Simulation summary

According to DFT (r2SCAN), Ti2FeIr (Fm-3m) has a log-log slope of magnetic moment versus volume of 2.60 and a B of 191 GPa. At the DFT (r2SCAN) level, yttrium selenide (Y2Se) (R-3m, No. 166) shows a bulk modulus K of 59 GPa. According to DFT (r2SCAN), Fe5CoNi6 intermetallic (Immm, No. 71) has a mean density of states in a window of roughly ±0.4 eV centred on EF of 0.589 states/eV per atom, a DOS spin polarization near EF of -53.08 % and a maximum local spin moment of 3.023 μB. At the DFT (r2SCAN) level, yttrium silicide (Y2Si5) (P1, No. 1) shows a volume per atom of 20.1 Å³ per atom. According to r2SCAN+rVV10, strontium bismuth sulfide (Sr3BiS4) (I4/mmm, No. 139) has a plasma energy of 4.12 eV, a r.m.s. Fermi speed of 12.1 ×10⁵ m/s, a figure of merit ρ0λ of 35.0 ×10⁻¹⁶ Ω m², a smallest intraband plasma frequency of 0.17 eV, a largest principal value of ωp of 5.05 eV and a ρ0λ along the best axis of 23.3 ×10⁻¹⁶ Ω m². According to r2SCAN with HSE06 band edges, the point defect Li_{Cd} in cadmium tin fluoride (CdSnF6) (R-3, No. 148) (in the growth regime where the defect forms most readily) (remark: further charges may be stable) has an E_f(q = +1, EF = E_VBM) of 1.89 eV, an E_f(q = 0, EF = E_VBM) of 1.03 eV and an E_f(q = -1, EF = E_VBM) of 3.57 eV. According to r2SCAN with HSE06 band edges, the point defect H_{i} in lutetium tungsten oxide (Lu6WO12) (R-3, No. 148) has a charge-state transition level (0/+1) referenced to the VBM of 3.29 eV and a charge-state transition level (0/+1) under the CBM of 1.03 eV. According to DFT (r2SCAN), AgSb(SO4)2 (R-3, No. 148) has an energy separation between the two highest valence bands of 0.42 eV. At the DFT (r2SCAN) level, a dilute Se solute in epsilon-Ag3Sn (Pmmn) (remark: it replaces Sn; with a chemical potential of 0.0 eV for the replaced atom) shows a solution energy E_sol (elemental solute reference) of 0.01 eV. According to r2SCAN+rVV10 shifted to the HSE06 gap, Na3Li3MgBr8 (R-3m) has a direct optical absorption onset E_onset at 1 μm⁻¹ of 5.72 eV, a calculated absorption onset relative to the band gap of 0.03 eV, a direct optical absorption onset E_onset at 10 μm⁻¹ of 6.57 eV, an α at 589 nm (direct transitions only) of 0.00 per μm and an ideal solar cell efficiency for a 0.5 μm thick absorber with direct absorption only of 0.0 %. According to r2SCAN+rVV10, the ScSb(100) (Fm-3m)/CdO(100) (Fm-3m) interface (remark: this method failed a lab check: work of separation) has an ideal work of separation of 1.37 J/m2. At the hybrid DFT (HSE06) level, interstitial sulfur diffusion in zircon-type hafnium(IV) silicate (q=-2) (remark: In r2SCAN a form with the displaced host atom further from the guest, or the host further rearranged, lies up to 0.7 eV below the lowest compact form) shows an Em along [0 0 1] of 0.36 eV. According to HSE06 + spin-orbit coupling, electrons in the conduction band of ScPSe2S2 (P-1, No. 2) has an absolute Seebeck coefficient S(T = 600 K) at doping level N = 1e+18 cm⁻³ of -616 μV/K, an absolute Seebeck coefficient S(T = 600 K) at doping level N = 1e+19 cm⁻³ of -418 μV/K, an absolute Seebeck coefficient S(T = 600 K) at doping level N = 1e+20 cm⁻³ of -224 μV/K and an absolute Seebeck coefficient S(T = 600 K) at doping level N = 1e+21 cm⁻³ of -62 μV/K. According to r2SCAN+rVV10, rubidium palladium telluride (RbPdTe) (C2/m, No. 12) has a volume-normalised absorption cross-section of a small spherical particle in water over 400–700 nm of 11 μm²/μm³ and a volume-normalised absorption cross-section of a small spherical particle in water over 700–1350 nm of 12 μm²/μm³. According to DFT (r2SCAN), PbSnSeTe (R-3m, No. 166) (remark: without LO-TO splitting) has a maximum zone-center phonon frequency (no LO-TO splitting) of 146 1/cm. According to hybrid DFT (HSE06), Ti2Zn intermetallic (P63/mmc, No. 194) (remark: doubtful: a missing or small moment may come from starting with too little spin, or none) has a minimum optical phonon frequency ω_min at the Γ point (imaginary modes negative) of -359.1 1/cm. According to DFT (r2SCAN), SrAg10Zn2 intermetallic (Fmmm, No. 69) has an Im ε_inter at ħω = 3 eV of 2.5 and an Im ε_inter at ħω = 5 eV of 4.0. At the DFT (r2SCAN) level, sodium chromium uranium oxide (Na4Cr3UO14) (P-1, No. 2) shows an elastic constant C24 of 6.7 GPa, an elastic constant C25 of 0.7 GPa, an elastic constant C26 of -3.0 GPa, an elastic constant C34 of 7.1 GPa, an elastic constant C35 of -10.5 GPa and an elastic constant C36 of -7.3 GPa. At the r2SCAN+rVV10 level, potassium yttrium neptunium telluride (K2YNpTe4) (P2/m, No. 10) shows a total magnetic moment per atom of 0.00 Bohr magnetons per atom. According to r2SCAN + spin-orbit coupling, electrons in the conduction band of Cu2ZnSnTe3Se (Cm, No. 8) (remark: The undoped crystal's own electrons and holes change the coefficient by 10 μV/K or more up to 10¹⁹ per cm³ at 300 K, up to 10²⁰ at 600 K and up to 10²⁰ at 900 K, and the second set's often at heavier doping and lower temperature too. Those values, of which some even have their sign reversed, hang on the overlap, and on giving electrons and holes the same relaxation time. r2SCAN can close a real gap. HSE06 gives these bands a gap of 0.27 eV) has an absolute Seebeck coefficient S(T = 600 K) at doping level N = 1e+18 cm⁻³ of -8 μV/K, an absolute Seebeck coefficient S(T = 600 K) at doping level N = 1e+19 cm⁻³ of -18 μV/K, an absolute Seebeck coefficient S(T = 600 K) at doping level N = 1e+20 cm⁻³ of -79 μV/K and an absolute Seebeck coefficient S(T = 600 K) at doping level N = 1e+21 cm⁻³ of -48 μV/K. As measured, PbS (Fm-3m) has a refractive index of 4.1 and a refractive index of 3.88 (at 413.3 nm). According to r2SCAN+rVV10 shifted to the HSE06 gap, PbS (lead monosulfide) (I4/mmm, No. 139) has a refractive index at 589 nm (E ⊥ c) of 4.28 and a refractive index along the c axis at 589 nm of 3.45. At the DFT (r2SCAN) level, Zr5Si2Bi (I4/mcm, No. 140) shows an avg. Bader vol. (Zr) of 17.6 Å3, an avg. Bader vol. (Si) of 22.5 Å3 and an avg. Bader vol. (Bi) of 32.4 Å3. According to r2SCAN+U, NaYCoWO6 (P21, No. 4) has an electron density-of-states effective mass of 7.3 m0, a NC (300 K) of 4.9e+20 per cm³, a gap to the next-higher conduction band in the same spin channel of 0.05 eV, a hole effective mass of 4.2 m0, a density of states effective mass of holes of 4.0 m0 and an effective density of states for holes at T = 300 K of 2e+20 per cm³. At the r2SCAN with HSE06 band edges level, the point defect Y_{Ca} in calcium gold oxide (CaAu2O4) (I41/a, No. 88) (Δμ from equilibrium with the host's decomposition products) (remark: further charges may be stable) shows a formation energy with the Fermi level at midgap of 0.25 eV.